DFT results

We ran rev-vdW-DF2 on N2O2Pt [R-3m] and found that its volume of the conventional unit cell (hexagonal axes, 15 atoms) is 205.8 Å³.
When Be3Pd2Y [P6/mmm] is calculated with r2SCAN meta-GGA, the cell volume V (Z = 1) is 85.08 Å³.
When Pb3Se4 [C2/m] is calculated with r2SCAN+rVV10, the volume of the unit cell is 418.0 Å³ and the number of formula units Z is 2.
We ran DFT (PBEsol) on CoFeNi3 [Cm] and found that its unit-cell volume is 105.4 Å³ and its number of atoms in the cell is 10.
When YCu4Co3O12 [Im-3] is calculated with r2SCAN+U, the volume of the unit cell is 380.0 Å³ and the number of formula units Z is 2.
We ran r2SCAN0 on Hg2S2SeZn [C2] (remark: doubtful: it relaxed to a cell whose proportions differ from the given one's by over 8%) and found that its volume of the unit cell (Z = 2) is 285.4 Å³.
When Ge2NiTi2 [C2/m] is calculated with r2SCAN meta-GGA, the unit cell volume (20 atoms) is 295.4 Å³.
We ran r2SCAN+rVV10 on MgZrO3 [Imma] and found that its unit-cell volume (20 atoms) is 235.5 Å³ and its volume per atom is 11.77 Å³.
We ran r2SCAN meta-GGA on Cd2GeSiO6 [R3] and found that its cell volume V (hexagonal axes) is 324.8 Å³ and its number of atoms in the cell is 30.
We ran HSE06 hybrid DFT on Al7CoCu6 [P2/m] and found that its unit cell volume is 180.0 Å³, its number of atoms in the cell is 14 and its volume per atom is 12.86 Å³.
We ran r2SCAN meta-GGA on ThCr2Si2-type Pd2Sb2Sr [I4/mmm] and found that its unit-cell volume is 238.1 Å³ and its number of formula units Z is 2.
When BrCl5Cs2Pd [I4mm] is calculated with r2SCAN+rVV10, the conventional cell volume is 530.1 Å³, the number of formula units Z is 2 and the volume per atom is 29.45 Å³.
When corundum-type In2O3 [R-3c] is calculated with DFT (PBEsol), the unit cell volume (hexagonal axes) is 379.9 Å³, the number of formula units Z is 6 and the volume per atom is 12.66 Å³.
We ran HSE06 hybrid DFT on OTi2Zr [Cmmm] and found that its unit-cell volume is 117.1 Å³ and its number of formula units Z is 2.
When Nb2Ru3 [I4/mmm] is calculated with r2SCAN meta-GGA, the unit cell volume (Z = 2) is 156.5 Å³.
We ran r2SCAN meta-GGA on Pb2Pt [I4/mcm] and found that its volume of the conventional unit cell is 286.1 Å³ and its number of atoms in the cell is 12.